Calculated properties

cubic LaYMg4 (#216) | r2SCAN | total spin moment per formula unit: 0.00 μB
PbGdAuTe3 (Cmcm) | r2SCAN+rVV10 | total spin moment per formula unit: 0.00 μB